Calculated properties

With r2SCAN+rVV10, we obtain for TiSnSeS2 (Pnma) a cell volume of 447.6 Å³, a number of formula units Z of 4 and a volume per atom of 22.38 Å³.
With DFT (PBEsol), we obtain for RbLaS2 (R3m) a cell volume V (hexagonal axes) of 359.1 Å³ and a number of formula units Z of 3.